DFT results

formula  space group  case  method  average electron effective mass [m₀]
AgMoO2(PO4)  P21/c  -  DFT-r2SCAN  7.80
SrHgPaBr₆  P3̄1c  -  r2SCAN+rVV10  25.00
Sr₂AuP  Fm3̄m  -  SOGGA11  0.16
Tl₂MnSnI₆  R3  -  r2SCAN+U+rVV10  0.67
Cs2PdF6  Fm-3m  -  DFT-r2SCAN  3.27
Fr5AmO6  C2/m  -  DFT-r2SCAN  8.20
half-Heusler TaIrGe  -  -  rSCAN  0.28
LaSeO₃F  P1̄  -  DFT-r2SCAN  2.65
CuCNS  P63mc  -3% uniaxial strain along [11-20]  DFT-r2SCAN  0.75
C8H16FeN4Na2O4S2  P21/c  -  r2SCAN+rVV10  7.60
ordered CsPbICl₁.₅Br₀.₅  Amm2  -  DFT-PBEsol  0.18
ordered CdSnSb₁.₅P₀.₅  C2  -  HSE06 + SOC  0.04
Na3Ho3TeS8  R-3m  -  DFT-r2SCAN  0.49
MnSeO4  Pnma  -  r2SCAN+U  0.52
La₂PdO₄  Cmce  -  DFT-r2SCAN  2.00
Bi₂Se₂S  R3m  -  r2SCAN+rVV10  0.22